First-principles data

Q: What does PET-MAD-S 1.6 (machine-learned potential) give for Sc3Zn2Ge (P-3m1)?
A: The bulk modulus is 77 GPa.

Task: estimate the r2SCAN+U result for Sr4Ta3VO12 (Im-3m).
Answer: bulk modulus 173 GPa

Task: estimate the r2SCAN+rVV10 result for Pr9Sb5O5 (P4/n).
Answer: bulk modulus 78 GPa

Task: estimate the r2SCAN result for Sc2Ni2Si (Immm).
Answer: bulk modulus 130 GPa

Q: What does MACE-MPA-0 (machine-learned potential) give for RbKAg2Te2 (P-3m1)?
A: The bulk modulus is 21 GPa.

Task: estimate the r2SCAN result for Y5InAl2 (I4/mcm).
Answer: bulk modulus 56 GPa

Task: estimate the r2SCAN result for CaAl7 (Fm-3m).
Answer: bulk modulus 72 GPa

Task: estimate the r2SCAN result for Ca6HfO8 (Fm-3m).
Answer: bulk modulus 109 GPa

Q: What does r2SCAN give for Chevrel-phase LaMo6S8?
A: The bulk modulus is 89 GPa.

Task: estimate the r2SCAN result for Ba2GeO4 (Pna2_1).
Answer: bulk modulus 66 GPa

Task: estimate the PBEsol result for Ir3Sn4 (R-3m).
Answer: bulk modulus 151 GPa

Task: estimate the r2SCAN result for Mg2ZrTiIr2Zn2 (P-4m2).
Answer: bulk modulus 142 GPa

Q: What does PBEsol give for TiRu2 (Cmmm)?
A: The bulk modulus is 245 GPa.

Task: estimate the PET-OMAD-S (machine-learned potential) result for ScZnPO (P4/nmm).
Answer: bulk modulus 90 GPa

Q: What does MACE-MPA-0 (machine-learned potential) give for RhPd4Ni4 (I4/mmm)?
A: The bulk modulus is 183 GPa.

Q: What does r2SCAN+rVV10 give for CaSn2 (P6_3/mmc)?
A: The bulk modulus is 40 GPa.

In the lab, Al2O3 (R-3c) shows a bulk modulus of 253 GPa (corundum, adiabatic).
Q: What does SCAN give for α-Al2O3?
A: The bulk modulus is 262 GPa.

Task: estimate the HISS result for SrSc2HfO6 (R3).
Answer: bulk modulus 163 GPa

Task: estimate the r2SCAN result for BaCa3Ge2 (Pmc21).
Answer: bulk modulus 34 GPa

Q: What does r2SCAN give for NiPtSi2 (P4mm)?
A: The bulk modulus is 186 GPa.

Q: What does PBEsol give for Pd10ZnIn (C2/m)?
A: The bulk modulus is 188 GPa.

Task: estimate the r2SCAN+rVV10 result for LiBiSnTe3 (P3m1).
Answer: bulk modulus 36 GPa

Task: estimate the r2SCAN result for Sc3Hf2N4 (C2/m).
Answer: bulk modulus 190 GPa

Q: What does r2SCAN give for Sr2Ca2P2O (I4/mmm)?
A: The bulk modulus is 61 GPa.

Q: What does r2SCAN give for LaNiSi (I41md)?
A: The bulk modulus is 97 GPa.

Q: What does r2SCAN give for HfZrPdAg (P4mm)?
A: The bulk modulus is 130 GPa.

Q: What does r2SCAN give for Sc4SeS4 (C2/m)?
A: The bulk modulus is 73 GPa.

Q: What does PET-OMat-S (machine-learned potential) give for IrMn3Ag2 (Pm) (remark: doubtful)?
A: The bulk modulus is 107 GPa.

As measured, MnFe2O4 (Fd-3m) has a bulk modulus of 185 GPa (spinel).
Task: estimate the r2SCAN+U result for spinel MnFe2O4 (Fd-3m).
Answer: bulk modulus 172 GPa

Q: What does r2SCAN give for CaRh3Si2 (P6/mmm)?
A: The bulk modulus is 166 GPa.

Task: estimate the PBEsol result for CaLaCo2Al4 (P2_1/m).
Answer: bulk modulus 71 GPa

Task: estimate the r2SCAN result for Nb2Se3 (P2_1/m).
Answer: bulk modulus 71 GPa